{"formula": "Al1 In1 Te3", "sg": "Cm, No. 8", "xc": "PBE+D3(BJ)", "volume of the conventional unit cell [Å³]": 290.3, "number of atoms in the cell": 10}
{"formula": "Na2 S4 Ta1 V1", "sg": "P-62m, No. 189", "xc": "PBEsol", "volume of the conventional unit cell [Å³]": 401.0, "number of formula units Z": 3}
{"formula": "C8 Ta7 Zr1", "sg": "I4/mmm, No. 139", "xc": "MACE-MPA-0 (machine-learned potential)", "volume of the conventional unit cell (32 atoms) [Å³]": 363.7}
{"formula": "B2 MgSc", "xc": "PET-OMAD-S (machine-learned potential)", "volume of the conventional unit cell [Å³]": 45.20, "number of atoms in the cell": 2, "volume per atom [Å³]": 22.60}
{"formula": "Sc3AlC4", "sg": "Immm", "xc": "r2SCAN", "volume of the conventional unit cell [Å³]": 185.0, "number of formula units Z": 2}
{"formula": "H6 Na2 O6 Pt1", "sg": "R-3, No. 148", "xc": "r2SCAN+rVV10", "volume of the conventional unit cell (hexagonal axes) [Å³]": 393.3, "number of atoms in the cell": 45}
{"formula": "SrLaNaSSe2", "sg": "Cmcm", "xc": "PBEsol", "volume of the conventional unit cell [Å³]": 635.6, "number of atoms in the cell": 24}
{"formula": "C4 Nb1 Ti2 W1", "sg": "C2/m, No. 12", "xc": "PBEsol", "volume of the conventional unit cell [Å³]": 163.9, "number of atoms in the cell": 16}